Within r2SCAN, Y2OS2 (P21/c) is found to have an average vibrational frequency of the yttrium atoms of 164 1/cm, an average vibrational frequency of the oxygen atoms of 409 1/cm and an average vibrational frequency of the sulfur atoms of 231 1/cm.

MgMnSiO5 (P-1) was studied in r2SCAN+U, where its average vibrational frequency of the magnesium atoms equals 268 1/cm, its average vibrational frequency of the manganese atoms equals 354 1/cm, its average vibrational frequency of the silicon atoms equals 569 1/cm and its average vibrational frequency of the oxygen atoms equals 510 1/cm.

LaAgO2 (P63/mmc) was studied in r2SCAN, where its average vibrational frequency of the silver atoms equals 102 1/cm, its average vibrational frequency of the lanthanum atoms equals 130 1/cm and its average vibrational frequency of the oxygen atoms equals 370 1/cm.

Within r2SCAN+U, ErCrO4 (I41/a) is found to have an average vibrational frequency of the erbium atoms of 128 1/cm, an average vibrational frequency of the chromium atoms of 381 1/cm and an average vibrational frequency of the oxygen atoms of 445 1/cm.

Na5Co2S4Br (I4mm) was studied in r2SCAN, where its average vibrational frequency of the sodium atoms equals 156 1/cm, its average vibrational frequency of the cobalt atoms equals 171 1/cm, its average vibrational frequency of the sulfur atoms equals 222 1/cm and its average vibrational frequency of the bromine atoms equals 76 1/cm.

Gd2CuO4 (gadolinium copper oxide) (Cmce) was studied in r2SCAN, where its average vibrational frequency of the gadolinium atoms equals 139 1/cm, its average vibrational frequency of the copper atoms equals 212 1/cm and its average vibrational frequency of the oxygen atoms equals 392 1/cm.

CaCu6O8 (Fm-3m) was studied in r2SCAN, where its average vibrational frequency of the calcium atoms equals 275 1/cm, its average vibrational frequency of the copper atoms equals 233 1/cm and its average vibrational frequency of the oxygen atoms equals 444 1/cm.

VSb3(PO4)6 (P1) was studied in r2SCAN+U, where its average vibrational frequency of the vanadium atoms equals 314 1/cm, its average vibrational frequency of the antimony atoms equals 245 1/cm, its average vibrational frequency of the phosphorus atoms equals 651 1/cm and its average vibrational frequency of the oxygen atoms equals 520 1/cm.

LaSeCl (Pnma) was studied in r2SCAN+rVV10, where its average vibrational frequency of the lanthanum atoms equals 106 1/cm, its average vibrational frequency of the selenium atoms equals 127 1/cm and its average vibrational frequency of the chlorine atoms equals 195 1/cm.

Within r2SCAN+U, Ba4LaMn3O12 (R-3m) is found to have a mean phonon frequency of 287 1/cm, a Debye temperature from the first moment of the phonon density of states of 551 K, a largest frequency gap in the phonon band structure of 101 1/cm, a zero-point energy of 53.4 meV per atom and a specific heat cv at 298 K of 0.394 J/g·K.

IrAsS4 (C2/m) was studied in r2SCAN+rVV10, where its average vibrational frequency of the iridium atoms equals 162 1/cm, its average vibrational frequency of the arsenic atoms equals 192 1/cm and its average vibrational frequency of the sulfur atoms equals 289 1/cm.

fergusonite erbium orthotantalate (C2/c) was studied in r2SCAN, where its average vibrational frequency of the erbium atoms equals 138 1/cm, its average vibrational frequency of the tantalum atoms equals 186 1/cm and its average vibrational frequency of the oxygen atoms equals 465 1/cm.